First-principles data

Compound & Symmetry & Functional & Unit-cell volume [Å³] & Number of formula units Z & Volume per atom [Å³] \\
\hline
tetragonal Ta₂CaK₂O₇ & I4/mmm & PBEsol & 337.2 & 2 & 14.05 \\